Simulation summary

MoZn3 (Pmm2), in the unit cell of MoPd3; PBEsol+DMFT; electronic heat capacity coefficient: 4.408 mJ/(mol K²)
Ti3InO (Cmcm); PBEsol+DMFT; electronic heat capacity coefficient: 9.705 mJ/(mol K²)
NiZnSi (Pmmm); PBEsol+DMFT; electronic heat capacity coefficient: 2.934 mJ/(mol K²)
Ti4Co7Ni (P2/m), under 20 GPa; PBEsol+DMFT; electronic heat capacity coefficient: 52.92 mJ/(mol K²)
RuAg2Cu3 (P3m1), (0001)-plane biaxial strain: +2.4%; PBEsol+DMFT; electronic heat capacity coefficient: 14.712 mJ/(mol K²)
Ti6IrPd (Pm-3); PBEsol+DMFT; electronic heat capacity coefficient: 39.552 mJ/(mol K²)
TaW2MoP4 (Pmm2); PBEsol+DMFT; electronic heat capacity coefficient: 9.424 mJ/(mol K²)
FeNiSi (P63/mmc); PBEsol+DMFT; electronic heat capacity coefficient: 29.517 mJ/(mol K²)
HfZr2CoNi2Al3 (Amm2), (001)-plane biaxial strain: -2%; PBEsol+DMFT; electronic heat capacity coefficient: 16.803 mJ/(mol K²)
Mn3Co4Pt3 (P3m1); PBEsol+DMFT; electronic heat capacity coefficient: 132.6 mJ/(mol K²)
Ba2CuNi3P8 (P-4m2); PBEsol+DMFT; electronic heat capacity coefficient: 15.69 mJ/(mol K²)
V3CP (Cmcm), (001)-plane biaxial strain: +0.5%; PBEsol+DMFT; electronic heat capacity coefficient: 11.695 mJ/(mol K²)